Computed values

Co<sub>2</sub>LaB<sub>2</sub> (I4/mmm) | r²SCAN | La 5d PDOS at E<sub>F</sub> (states/eV/La atom): 0.54 | La 4f PDOS at E<sub>F</sub> (states/eV/La atom): 0.10 | Co 3d PDOS at E<sub>F</sub> (states/eV/Co atom): 0.45 | B 2p PDOS at E<sub>F</sub> (states/eV/B atom): 0.17
RhCuO<sub>2</sub> (P6<sub>3</sub>/mmc), hole carriers | r2SCAN with spin–orbit coupling (remark: The undoped crystal's own electrons and holes change the coefficient by 10 μV/K or more up to 10¹⁹ per cm³ at 900 K, and the second set's often at heavier doping and lower temperature too. Those values, of which some even have their sign reversed, hang on the gap, and on giving electrons and holes the same relaxation time. r2SCAN usually makes a gap too narrow. HSE06 gives these bands a gap of 2.25 eV) | thermoelectric power at 900 K and a carrier density of 1e+18 cm⁻³: -233 μV K⁻¹ | thermoelectric power at 900 K and a carrier density of 1e+19 cm⁻³: 527 μV K⁻¹ | thermoelectric power at 900 K and a carrier density of 1e+20 cm⁻³: 434 μV K⁻¹ | thermoelectric power at 900 K and a carrier density of 1e+21 cm⁻³: 241 μV K⁻¹
Sc<sub>3</sub>Pr<sub>2</sub>Si<sub>4</sub> (Pnma) | r²SCAN | V/N: 21.7 Å³/atom
ZnCaBaP<sub>2</sub> (Cmc2<sub>1</sub>), conduction electrons | HSE06 with spin–orbit coupling | max. power factor/τ (T = 300 K): 3.8 ×10¹⁰ W/(m K² s) | max. power factor/τ (T = 600 K): 11 ×10¹⁰ W/(m K² s) | max. power factor/τ (T = 900 K): 25 ×10¹⁰ W/(m K² s)
C<sub>3</sub>H<sub>9</sub>Br<sub>3</sub>P<sub>2</sub> (P2<sub>1</sub>/c) | r2SCAN+rVV10 | electron effective mass m<sub>e</sub>* at 18° from c: 1.9 m_e | electron effective mass at 18° from the normal to the bc plane: 2.4 m_e | electron mass parallel to the b-axis: 3.6 m_e
BiTeSe3 (P21/m) | r2SCAN with spin–orbit coupling (remark: The undoped crystal's own electrons and holes change the coefficient by 10 μV/K or more up to 10²¹ per cm³ at 300 K, up to 10²¹ at 600 K and up to 10²¹ at 900 K, and the second set's often at heavier doping and lower temperature too. Those values, of which some even have their sign reversed, hang on the overlap, and on giving electrons and holes the same relaxation time. r2SCAN can close a real gap. HSE06 gives these bands no gap) | undoped σ/τ along the least conducting axis at room temperature: 20 ×10¹⁸ per Ω m s | undoped σ/τ along the least conducting axis at 600 K: 18 ×10¹⁸ per Ω m s | undoped σ/τ along the least conducting axis at 900 K: 17 ×10¹⁸ per Ω m s
fluorite CaF<sub>2</sub>, interstitial hydrogen atom neighboring an interstitial hydrogen atom (H<sub>i</sub>–H<sub>i</sub>) | r²SCAN | ε(+2/0) − E<sub>v</sub>: 2.70 eV | ε(0/−2) − E<sub>v</sub>: 6.87 eV
BaCuSeF (P4/nmm) | LDA | harmonic average of the effective mass of holes over crystal directions: 0.613 m_e